Within r2SCAN+U, MgMnGaO₄ (P4₁22, #91) is found to have a gap slope with pressure of -6.7 meV/GPa, a calculated gap slope with log volume of 1.11 eV, a calculated least direct gap slope with log volume of 1.10 eV, a log moment slope with log volume of 0.26 and a hydrostatic bulk modulus of 167 GPa.
Within r2SCAN+rVV10, Eu2(C4O4)2(C2O4)·4H2O (P21/c) is found to have a gap slope with pressure of 21.4 meV/GPa, a calculated gap slope with log volume of -0.54 eV, a calculated least direct gap slope with log volume of -0.41 eV, a log moment slope with log volume of 0.17 and a hydrostatic bulk modulus of 25.0 GPa.
ordered Cs₀.₅Li₀.₅GdO₂ (Cmcm, #63) was studied in r²SCAN, where its gap slope with pressure equals -18.5 meV/GPa, its calculated gap slope with log volume equals 1.72 eV, its calculated least direct gap slope with log volume equals 1.72 eV, its log moment slope with log volume equals 0.02 and its hydrostatic bulk modulus equals 92.7 GPa.
Within r2SCAN+rVV10, TmAgP2Se6 (P-31c) (remark: 4f levels left out) is found to have a gap slope with pressure of -74.2 meV/GPa, a calculated gap slope with log volume of 1.76 eV, a calculated least direct gap slope with log volume of 1.20 eV and a hydrostatic bulk modulus of 23.8 GPa.